Compound; Symmetry; Method; Remark; Result
Sr5CaZn4; P4/mmm; DFT-PBEsol; -; "conventional cell volume 313.2 Å³; number of formula units Z 1"
CaTiSiO5; C2/c; DFT-PBE; -; conventional cell volume (Z = 4) 379.2 Å³
MgLa2Y; I-4m2; r2SCAN+SOC; -; conventional cell volume (8 atoms) 260.4 Å³
rock-salt potassium chloride; Fm-3m, #225; r2SCAN+D3(BJ); -; conventional cell volume (Z = 4) 241.5 Å³
TiZrSi2; Pmn21, #31; DFT-r2SCAN; -; "conventional cell volume 129.8 Å³; number of formula units Z 2"
W3RuCN3; Amm2, #38; DFT-HSE06; -; conventional cell volume (16 atoms) 162.3 Å³
Cu2PbO2; C2/c; r2SCAN+rVV10; -; "conventional cell volume 292.6 Å³; number of atoms in the cell 20"
Ga5RuLa; P4/mmm, #123; DFT-r2SCAN; -; conventional cell volume (Z = 1) 136.6 Å³
ZrHfCN; R3m, #160; DFT-PBEsol; -; "conventional cell volume (hexagonal axes) 144.5 Å³; number of formula units Z 3"
Sn4AgCu3La2; P-4m2, #115; DFT-r2SCAN; -; conventional cell volume (Z = 1) 222.1 Å³
rhombohedral nickel(II) sulfide; -; BLYP; -; "conventional cell volume (hexagonal axes, Z = 9) 268.4 Å³; volume per atom 14.91 Å³"
Pd3Sn2Sb; Cmcm; DFT-r2SCAN; -; "conventional cell volume 486.7 Å³; number of atoms in the cell 24"
cesium hexachlorocerate(IV); P-3m1, #164; r2SCAN+rVV10; -; conventional cell volume (Z = 1) 285.4 Å³
dichromium nitride; P-31m, #162; B3LYP; -; conventional cell volume (9 atoms) 99.45 Å³
InSmBa2Te5; Cmc21, #36; optB88-vdW; -; "conventional cell volume 1331 Å³; number of formula units Z 4; volume per atom 36.98 Å³"
CrAuTe4; P2/m; DFT-r2SCAN; not the ground state; conventional cell volume (Z = 1) 172.1 Å³
SnSc3Li3Ge2; P-62m, #189; DFT-r2SCAN; -; conventional cell volume (9 atoms) 164.2 Å³
bcc ruthenium; -; DFT-PBE; -; conventional cell volume (2 atoms) 28.45 Å³
TlKI2; P-3m1, #164; PET-MAD-S 1.6 (machine-learned potential); -; conventional cell volume (Z = 1) 177.1 Å³
Ti2LuYO6; P-3m1, #164; DFT-PBEsol; -; conventional cell volume (Z = 1) 123.3 Å³
GeSi7C8; P-3m1, #164; DFT-r2SCAN; -; "conventional cell volume 338.6 Å³; number of formula units Z 2; volume per atom 10.58 Å³"
lithium iodide; Pnma, #62; DFT-PBE; -; conventional cell volume (Z = 4) 279.6 Å³
B2 ruthenium aluminide; -; SevenNet-0 (machine-learned potential); -; "conventional cell volume 27.19 Å³; number of atoms in the cell 2; volume per atom 13.60 Å³"
Al4Mg3O9; P-1, #2; DFT-HSE06; -; "conventional cell volume 597.1 Å³; number of atoms in the cell 64"